Computed values

[r²SCAN with spin–orbit coupling] NiPd8Pt2 (space group C2/m): spin magnetisation = 0.33 T
[HSE06 with spin-orbit coupling where it matters, at 300 K] Li₂ZnTe₂ (lithium zinc telluride) (space group #43), carriers: both: density-of-states mass of the electrons in HSE06 = 0.49 mₑ, density-of-states mass of the holes in HSE06 = 0.64 mₑ
[HSE06 hybrid DFT] Tm2O2(CN2) (space group P-3m1), electrons: highest power factor over relaxation time (300 K) = 3.7 ×10¹⁰ W/(m K² s), highest power factor over relaxation time (600 K) = 10 ×10¹⁰ W/(m K² s), highest power factor over relaxation time (900 K) = 18 ×10¹⁰ W/(m K² s)
[HSE06 hybrid DFT] ordered Hf₀.₇₅Ti₀.₂₅P (space group #164): density of states within about 0.4 eV of the Fermi level = 0.236 states/eV per atom
[r²SCAN with HSE06 band edges] BaBi₂O₆ (barium bismuth oxide) (space group #162), Co_Bi defect, assuming phase equilibrium with the bulk decomposition products (remark: further charges may be stable): formation energy with Fermi level in mid gap = 1.42 eV
[DFT-LDA] SrMgSbH (space group #156): volume = 21.7 Å³ per atom
[r²SCAN+rVV10] HoTeI (space group #59) (remark: 4f levels left out): theoretical least direct gap = 1.64 eV, theoretical band gap with spin-orbit coupling = 1.38 eV, theoretical least direct gap with spin-orbit coupling = 1.39 eV
[derived from the RPA on the volume (on r²SCAN's orbitals)] intermetallic UIr₂ (space group #194): density by the RPA = 20.10 g/cm³ [experimental value: UIr2 (MgCu2 type (C15), Fd-3m): density = 19.62 g/cm³ (293 K, X-ray powder diffraction)]
[DFT (PBEsol)] Mn₆Bi₂P (manganese bismuth phosphide) (space group #189), ferromagnetic order: net moment = 1.71 μB per atom
[r2SCAN meta-GGA] Ba₃ScIr₂O₉ (barium scandium iridium oxide) (space group #164): volume = 13.3 Å³ per atom
[r2SCAN meta-GGA] Ba₃NiIr₂O₉ (barium nickel iridium oxide) (space group #194): density = 8.15 g/cm³, energy above competing phases = 14 meV/atom, cohesive energy = 5.23 eV/atom, states at Fermi level = 0.47 per eV per atom
[HSE06 hybrid DFT] glassy O-La-Al (20 at.% La and 20 at.% Al, balance O), Naᵢ defect (remark: this method failed its lab check; a learned potential made the glass): standard deviation over sites of the transition level above valence band (+1/0) = 0.20 eV